DFT results

| Crystal | Space group | Theory | Result |
|---|---|---|---|
| CaFe2AlC3 | P63/mmc | DFT-PBE | cell volume 159.2 Å³; number of formula units Z 2; volume per atom 11.37 Å³ |
| Bi₂YLa | R3̄m | MACE-MPA-0 (machine-learned potential) | cell volume (hexagonal axes, 12 atoms) 413.1 Å³ |
| ZnPdLiNaO₄ | P2/m | DFT-PBEsol | volume of the conventional unit cell (8 atoms) 82.44 Å³ |
| microcline (AlKSi₃O₈) | - | DFT-r2SCAN | unit cell volume 363.2 Å³; number of atoms in the cell 26 |
| HfMg₃O₅ | Pmn2₁ | DFT-r2SCAN | unit cell volume 757.4 Å³; number of atoms in the cell 72 |
| rhombohedral lithium metaniobate | R3c | DFT-PBE | volume of the unit cell (hexagonal axes) 327.4 Å³; number of formula units Z 6 |
| AgScS2 | Fd-3m | r2SCAN+rVV10 | unit-cell volume (64 atoms) 1223 Å³ |
| Cs2LiPuI5 | Cmc21 | r2SCAN+U | cell volume V (Z = 4) 1679 Å³ |
| Bi₃S₅ | P1̄ | r2SCAN+rVV10 | unit cell volume (80 atoms) 2006 Å³ |
| LaYBr3Cl3 | P-6 | DFT-PBE | volume of the unit cell 224.8 Å³; number of atoms in the cell 8 |
| SnMnKF₇ | Cmcm | PBE+U | volume of the unit cell 609.2 Å³; number of formula units Z 4; volume per atom 15.23 Å³ |
| YScSi₂O₇ | C2 | SevenNet-l3i5 (machine-learned potential) | volume of the conventional unit cell 275.3 Å³; number of atoms in the cell 22 |
| AgPd₂Sr₂ | C2/m | DFT-HSE06 | unit cell volume 249.6 Å³; number of atoms in the cell 10 |
| calcite-type vanadium(III) borate | - | revPBE | conventional cell volume (hexagonal axes, Z = 6) 279.0 Å³ |
| PtK₂As₂ | Cmcm | DFT-r2SCAN | unit cell volume 562.2 Å³; number of formula units Z 4 |
| Mn2HgSn | Pmmm | MACE-MPA-0 (machine-learned potential) | unit-cell volume 73.12 Å³; number of atoms in the cell 4 |
| WTaN₂ | Pmm2 | rev-vdW-DF2 | volume of the unit cell 41.83 Å³; number of formula units Z 1 |
| BaB₂F₈ | P3̄m1 | rev-vdW-DF2 | unit-cell volume 152.6 Å³; number of formula units Z 1; volume per atom 13.87 Å³ |
| CuInS₂ | P3m1 | SevenNet-0+D3(BJ) (machine-learned potential) | volume of the unit cell 76.31 Å³; number of formula units Z 1 |
| FeMnBaF₇ | P2₁/c | r2SCAN+U | unit-cell volume (40 atoms) 553.2 Å³ |
| cesium scandium double molybdate | P3̄m1 | DFT-r2SCAN | cell volume 238.6 Å³; number of formula units Z 1 |
| InGaNSb | P3m1 | DFT-PBEsol | volume of the unit cell (Z = 2) 158.6 Å³ |
| YMgNO | Pca2₁ | DFT-PBEsol | unit cell volume (Z = 4) 201.5 Å³ |
| GaInN₂ | P3m1 | DFT-PBEsol | cell volume 53.41 Å³; number of formula units Z 1 |
| Pb₃NiEr₅ | P6₃/mcm | DFT-PBE | unit-cell volume 475.0 Å³; number of formula units Z 2 |
| Al₆TaTi | P4/mmm | EAM (force field) | cell volume (8 atoms) 134.3 Å³ |
| Tl2Ga2SSe3 | R3m | BEEF-vdW | unit cell volume (hexagonal axes) 719.7 Å³; number of formula units Z 3 |
| Cu₂Ca₃O₄I₂ | I4/mmm | r2SCAN+rVV10 | unit cell volume 384.8 Å³; number of atoms in the cell 22 |
| PtZrSi | Pnma | r2SCAN+SOC | unit cell volume 195.8 Å³; number of formula units Z 4 |
| Ga₂ZnGeN₄ | I4̄2m | DFT-HSE06 | cell volume V (Z = 2) 181.6 Å³ |
| PtVSi | F4̄3m | DFT-PBEsol | conventional cell volume 191.0 Å³; number of atoms in the cell 12; volume per atom 15.92 Å³ |
| Al₃YO₆ | C2/m | DFT-PBE | unit cell volume (20 atoms) 234.2 Å³ |